Simulation summary

| formula | symmetry | system | method | remark | result | expt. |
|---|---|---|---|---|---|---|
| Sr6In5 | Immm | - | r²SCAN | - | crystal density 4.57 g/cm³ | - |
| La3NbS5 | P63/m | - | r²SCAN+rVV10 | - | crystal density 4.83 g/cm³; energy above the convex hull of competing phases 223 meV atom⁻¹; cohesive energy (E_coh) 5.91 eV/atom; N(EF) 0.18 per eV per atom | - |
| rhombohedral Ta₇Hf₉N₂₄ | No. 146 | - | r²SCAN | - | crystal density 10.91 g/cm³; cohesive energy (E_coh) 7.27 eV/atom; N(EF) 0.27 per eV per atom | - |
| monoclinic CoMnB₄ | No. 11 | - | r²SCAN | - | crystal density 6.04 g/cm³; cohesive energy (E_coh) 5.62 eV/atom; N(EF) 0.006 per eV per atom | - |
| trigonal InMgP | No. 156 | - | r²SCAN | - | crystal density 4.182 g/cm³; mean NN distance 2.620 Å; length of lattice vector a 3.889 Å; lattice constant c 5.155 Å; average nearest-neighbor distance at the 3-coordinate Mg site 2.584 Å | - |
| AgRhS2 | R-3m | - | r²SCAN | - | crystal density 5.91 g/cm³; energy above the convex hull of competing phases -27 meV atom⁻¹; cohesive energy (E_coh) 4.02 eV/atom | - |
| triclinic GaMgCr₈ | No. 2 | - | r²SCAN | - | crystal density 7.004 g/cm³; mean NN distance 2.454 Å; length of lattice vector a 4.811 Å; lattice constant b 4.812 Å; lattice constant c 5.731 Å; average distance from Mg to its 14 nearest neighbors 2.703 Å | - |
| rhombohedral Mo₆AuSe₈ | No. 148 | - | r²SCAN | - | crystal density 7.37 g/cm³; energy above the convex hull of competing phases 71 meV atom⁻¹; cohesive energy (E_coh) 4.36 eV/atom; N(EF) 0.68 per eV per atom | - |
| Fe3GaSi2 | P-3m1 | - | r²SCAN | - | crystal density 7.66 g/cm³; energy above the convex hull of competing phases 105 meV atom⁻¹; cohesive energy (E_coh) 4.48 eV/atom; N(EF) 0.37 per eV per atom | - |
| orthorhombic CrAg₂BaSe₄ | No. 23 | - | r²SCAN+rVV10 | - | crystal density 5.80 g/cm³ | - |
| a-SiAlBOx (Si:Al:B = 42:38:20) | - | - | r²SCAN+rVV10 | a learned potential made the glass | mass per unit volume 2.361 g/cm³; Young modulus 77.311 GPa; mean number of nearest neighbours around a cation 3.947; mean bond length 1.650 Å; energy of formation ΔEf -2.933 eV/atom | - |
| monoclinic SiAs₄O₁₂ | No. 14 | - | r²SCAN | - | crystal density 5.06 g/cm³; energy above the convex hull of competing phases 142 meV atom⁻¹; cohesive energy (E_coh) 4.34 eV/atom | - |
| rhombohedral AlCr₃ | No. 166 | - | r²SCAN | - | crystal density 5.72 g/cm³; energy above the convex hull of competing phases 0 meV atom⁻¹; cohesive energy (E_coh) 3.65 eV/atom | - |
| L12 Ga₃Lu | - | - | r²SCAN | - | crystal density 8.84 g/cm³; energy above the convex hull of competing phases -25 meV atom⁻¹; cohesive energy (E_coh) 3.71 eV/atom; N(EF) 0.41 per eV per atom | - |
| FeB | Cmcm | - | r²SCAN+rVV10 | - | crystal density 6.92 g/cm³; energy above the convex hull of competing phases -53 meV atom⁻¹; cohesive energy (E_coh) 5.88 eV/atom; N(EF) 0.46 per eV per atom | FeB (Pnma): density 6.75 g/cm³ |
| hexagonal PdPrSb | No. 194 | - | GGA-PBEsol | - | crystal density 8.53 g/cm³; energy above the convex hull of competing phases 14 meV atom⁻¹; N(EF) 0.41 per eV per atom | - |
| a-TaHfSiOx (Ta:Hf:Si = 57:36:7) | - | - | r²SCAN+rVV10 | a learned potential made the glass | volumetric mass density 7.65 g/cm³ | - |
| trigonal Al₂VTi₃N₂ | No. 164 | P-3m1 chemical order, 17% hetero-pairs | r²SCAN | - | crystal density 4.525 g/cm³; mean NN distance 2.234 Å; length of lattice vector a 2.945 Å; lattice constant c 27.01 Å | - |
| tetragonal SnTiO₄ | No. 109 | - | HSE | - | crystal density 5.712 g/cm³; mean NN distance 1.963 Å; length of lattice vector a 6.600 Å; lattice constant c 6.155 Å; average distance from Sn to its 6 nearest neighbors 2.049 Å; average distance from Ti to its 6 nearest neighbors 1.969 Å | - |
| tetragonal ordered CdTe₀.₅S₀.₅ | No. 115 | - | r²SCAN+rVV10 | - | crystal density 5.40 g/cm³; energy above the convex hull of competing phases 39 meV atom⁻¹; cohesive energy (E_coh) 2.67 eV/atom | - |
| trigonal In₂AlN₂P | No. 156 | - | r²SCAN | - | crystal density 5.258 g/cm³; mean NN distance 2.103 Å; length of lattice vector a 3.560 Å; lattice constant c 9.079 Å | - |
| tetragonal Fe₅YSi₃ | No. 123 | - | r²SCAN | - | crystal density 6.10 g/cm³; energy above the convex hull of competing phases 35 meV atom⁻¹; cohesive energy (E_coh) 4.99 eV/atom; N(EF) 0.51 per eV per atom | - |
| monoclinic GaCo₅ | No. 12 | - | r²SCAN | - | crystal density 8.93 g/cm³; cohesive energy (E_coh) 4.43 eV/atom; N(EF) 0.71 per eV per atom | - |
| a-P–Se–S (10 at.% P, 77 at.% Se and 13 at.% S) | - | - | r²SCAN+rVV10 | a learned potential made the glass | mass per unit volume 3.709 g/cm³; Young modulus 11.790 GPa; average coordination number Z 2.100; mean bond length 2.300 Å; energy of formation ΔEf 0.065 eV/atom | - |